Simulation summary

[DFT-r2SCAN] ZnBeSe2 (zinc beryllium selenide) (No. 8) (remark: signs depend on the cell's orientation): electronic contribution to the electro-optic coefficient r11 = -1.23 pm/V, electronic contribution to the electro-optic coefficient r42 = 0.97 pm/V, electronic contribution to the electro-optic coefficient r31 = 0.75 pm/V, electronic contribution to the electro-optic coefficient r23 = 0.99 pm/V, electronic contribution to the electro-optic coefficient r33 = -0.67 pm/V, electronic contribution to the electro-optic coefficient r53 = 0.76 pm/V
[DFT-r2SCAN] Co-Fe-B glass (31 at.% Fe and 14 at.% B, balance Co) (remark: a learned potential made the glass): harmonic heat capacity at 500 K = 0.464 J/(g K), harmonic heat capacity at 600 K = 0.471 J/(g K)
[DFT-r2SCAN] La6WO12 (lanthanum tungsten oxide) (No. 148), (21-31) surface plane: surface ionization potential (IP) = 5.50 eV
[DFT (LDA)] CaF2-type NiSi2: lowest q = 0 optical phonon frequency ν_opt (minus sign if imaginary) = 313.9 1/cm
[r2SCAN+rVV10] Ba5TeS4 (No. 12), evaluated at temperature T = 300 K: lattice thermal conductivity (k_L) = 2.9 W/(m K), monoisotopic lattice thermal conductivity = 2.9 W/(m K), lattice thermal conductivity at a crystallite size of 100 nm = 1.8 W/(m K), lattice thermal diffusivity = 2.5 mm²/s, isochoric volumetric heat capacity = 1.16 MJ/(m³ K), heat-capacity-weighted anharmonic phonon linewidth as a percentage of frequency = 2.8
[DFT-r2SCAN] CaYPd4In2 (P-6m2), (0001) surface, ending in Ca over Pd and, on the other side, ending in Pd over In: mean specific surface energy = 0.89 J m⁻², average isotropic surface stress (positive = tensile) = 0.5 N/m
[DFT-r2SCAN] Ca4Bi2O9 (P-3c1), at 600 K: wavenumber below which modes carry 50% of the heat in a polycrystal with 100 nm grains = 55 1/cm, wavenumber below which modes carry 90% of the heat in a polycrystal with 100 nm grains = 190 1/cm
[DFT-r2SCAN] CsCaCO3F (No. 189): highest LO frequency of the IR-active modes = 1531 1/cm